* non-crystalline GeTeSe (atomic ratio Ge:Te:Se = 15:40:45): r2SCAN+rVV10 (remark: a learned potential made the glass; this method failed its lab check; its conductivities tend to be low) vibrational thermal conductivity at 600 K in the Allen–Feldman model 0.129 W/mK
* non-crystalline SiN:H (57 at.% Si, 17 at.% N and 26 at.% H, 2.243 g/cm3): r2SCAN+rVV10 (remark: a learned potential made the glass; this method failed its lab check; its conductivities tend to be low) vibrational thermal conductivity at 600 K in the Allen–Feldman model 0.712 W/mK
* non-crystalline Al–Lu–Hf–Si–O (19.7 at.% Al, 8 at.% Lu, 6.8 at.% Hf, 3.4 at.% Si and 62 at.% O): r2SCAN+rVV10 (remark: a learned potential made the glass; this method failed its lab check; its conductivities tend to be low) vibrational thermal conductivity at 100 K in the Allen–Feldman model 0.362 W/mK, vibrational thermal conductivity at 150 K in the Allen–Feldman model 0.533 W/mK, vibrational thermal conductivity at 200 K in the Allen–Feldman model 0.666 W/mK, vibrational thermal conductivity at 250 K in the Allen–Feldman model 0.766 W/mK, vibrational thermal conductivity at 400 K in the Allen–Feldman model 0.934 W/mK, vibrational thermal conductivity at 500 K in the Allen–Feldman model 0.989 W/mK
* amorphous Hf54Zr46 oxynitride with 33% N: r2SCAN+rVV10 (remark: a learned potential made the glass; this method failed its lab check; its conductivities tend to be low) vibrational thermal conductivity at 600 K in the Allen–Feldman model 0.995 W/mK
* non-crystalline Al–Mg–O (35.4 at.% Al, 5.8 at.% Mg and 58.8 at.% O): r2SCAN+rVV10 (remark: a learned potential made the glass; this method failed its lab check; its conductivities tend to be low) vibrational thermal conductivity at 100 K in the Allen–Feldman model 0.586 W/mK, vibrational thermal conductivity at 150 K in the Allen–Feldman model 0.936 W/mK, vibrational thermal conductivity at 200 K in the Allen–Feldman model 1.20 W/mK, vibrational thermal conductivity at 250 K in the Allen–Feldman model 1.40 W/mK, vibrational thermal conductivity at 400 K in the Allen–Feldman model 1.72 W/mK, vibrational thermal conductivity at 500 K in the Allen–Feldman model 1.82 W/mK
* non-crystalline Ti–W–Nb–O (20.1 at.% Ti, 6.7 at.% W, 3.7 at.% Nb and 69.5 at.% O): r2SCAN+rVV10 (remark: a learned potential made the glass; this method failed its lab check; its conductivities tend to be low) vibrational thermal conductivity at 100 K in the Allen–Feldman model 0.418 W/mK, vibrational thermal conductivity at 150 K in the Allen–Feldman model 0.591 W/mK, vibrational thermal conductivity at 200 K in the Allen–Feldman model 0.715 W/mK, vibrational thermal conductivity at 250 K in the Allen–Feldman model 0.805 W/mK, vibrational thermal conductivity at 400 K in the Allen–Feldman model 0.956 W/mK, vibrational thermal conductivity at 500 K in the Allen–Feldman model 1.01 W/mK
* amorphous Hf69Al18Ti13 oxide: r2SCAN+rVV10 (remark: a learned potential made the glass; this method failed its lab check; its conductivities tend to be low) vibrational thermal conductivity at 100 K in the Allen–Feldman model 0.387 W/mK, vibrational thermal conductivity at 150 K in the Allen–Feldman model 0.554 W/mK, vibrational thermal conductivity at 200 K in the Allen–Feldman model 0.687 W/mK, vibrational thermal conductivity at 250 K in the Allen–Feldman model 0.786 W/mK, vibrational thermal conductivity at 400 K in the Allen–Feldman model 0.952 W/mK, vibrational thermal conductivity at 500 K in the Allen–Feldman model 1.00 W/mK
* non-crystalline Al–Zr–O–N (39.9 at.% Al, 3.9 at.% Zr, 33.1 at.% O and 23 at.% N): r2SCAN+rVV10 (remark: a learned potential made the glass; this method failed its lab check; its conductivities tend to be low) vibrational thermal conductivity at 600 K in the Allen–Feldman model 1.73 W/mK